Calculated properties

Ca4InGe3 (Pmm2) was studied in r²SCAN, where its mean imaginary part of the interband dielectric function from 800 to 2500 nm equals 8.5.
Within r²SCAN, GaNi3V2 (#65) is found to have a mean imaginary part of the interband dielectric function from 800 to 2500 nm of 34.
Within r²SCAN, CuPtTi2 (#139) is found to have a mean imaginary part of the interband dielectric function from 800 to 2500 nm of 37.
Within r²SCAN, Al2Au8Pd (#12) is found to have a mean imaginary part of the interband dielectric function from 800 to 2500 nm of 37.
InAu3Ag4 (#71) was studied in r²SCAN, where its mean imaginary part of the interband dielectric function from 800 to 2500 nm equals 39.
Within r²SCAN, IrRu5W2 (#38) is found to have a mean imaginary part of the interband dielectric function from 800 to 2500 nm of 52.
RuLaPF (#129) was studied in r²SCAN, where its mean imaginary part of the interband dielectric function from 800 to 2500 nm equals 5.9.
Within r²SCAN, Zn2Rh3Hf (#164) is found to have a mean imaginary part of the interband dielectric function from 800 to 2500 nm of 29.